Simulation summary

Ba₂Co₃F₁₀ (C2/m, monoclinic); r2SCAN+U; C11: 140 GPa; C12: 58.4 GPa; C13: 51.7 GPa; C22: 113 GPa; C23: 57.3 GPa; C33: 97.2 GPa
GaPSZn (R3m, rhombohedral); r2SCAN; C11: 155 GPa; C12: 50.5 GPa; C13: 40.9 GPa; C33: 164 GPa; C44: 40.2 GPa; C14: -14.2 GPa
InLa₄Si₃ (Pmm2, orthorhombic); r2SCAN; C11: 110 GPa; C12: 42.7 GPa; C13: 33.4 GPa; C22: 106 GPa; C23: 44.3 GPa; C33: 116 GPa
MgIn₂O₄ (magnesium indate) (P4₁22, tetragonal); r2SCAN; C11: 248 GPa; C12: 85.4 GPa; C13: 133 GPa; C33: 204 GPa; C44: 82.5 GPa; C66: 34.3 GPa
Ti4GeSi3 (P21/m); r2SCAN; C11: 310 GPa; C12: 79.2 GPa; C13: 80.7 GPa; C22: 276 GPa; C23: 113 GPa; C33: 226 GPa
AgIr₂Sn₄ (R3̄m, rhombohedral); r2SCAN; C11: 143 GPa; C12: 84.8 GPa; C13: 65.1 GPa; C33: 190 GPa; C44: 30.4 GPa; C14: -5.0 GPa
chalcopyrite AGS (I4̄2d, tetragonal); r2SCAN; C11: 90.0 GPa; C12: 60.2 GPa; C13: 59.5 GPa; C33: 79.4 GPa; C44: 24.2 GPa; C66: 33.0 GPa; vs lab value: C11 87.9 GPa (chalcopyrite, Brillouin scattering), C12 58.4 GPa (tetragonal, single crystal, 298 K), C13 59.2 GPa (chalcopyrite, Brillouin scattering), C33 75.8 GPa (tetragonal, single crystal, 298 K), C44 24.1 GPa (chalcopyrite, Brillouin scattering), C66 30.8 GPa (chalcopyrite, Brillouin scattering)
BaP₂RhRu (I4̄m2, tetragonal); r2SCAN; C11: 223 GPa; C12: 87.1 GPa; C13: 51.7 GPa; C33: 126 GPa; C44: 32.7 GPa; C66: 117 GPa
Ba₃Ge₄Zn₄ (Immm, orthorhombic); r2SCAN; C44: 33.8 GPa; C55: 43.7 GPa; C66: 35.9 GPa
Pt(SO₄)₂ (platinic sulfate) (C2/m, monoclinic); r2SCAN+rVV10; C46: -3.2 GPa
Ag₆F₁₂Ge (R3̄, rhombohedral); r2SCAN; C11: 76.9 GPa; C12: 58.4 GPa; C13: 51.9 GPa; C33: 78.8 GPa; C44: 5.7 GPa; C14: -0.1 GPa
BiMg₂MnO₆ (R3, rhombohedral); r2SCAN+U; C15: -10.8 GPa
AgGaSe₄Sn (I4̄, tetragonal); r2SCAN+rVV10; C16: 0.6 GPa
ScHf4NbSi4 (P4/m); r2SCAN; C11: 299 GPa; C12: 68.6 GPa; C13: 95.0 GPa; C33: 224 GPa; C44: 121 GPa; C66: 89.1 GPa
BiZr₃ (I4̄, tetragonal); r2SCAN; C16: 1.6 GPa
Zn2In2O5 (R3m); r2SCAN; C11: 236 GPa; C12: 161 GPa; C13: 96.1 GPa; C33: 224 GPa; C44: 47.2 GPa; C14: 0.1 GPa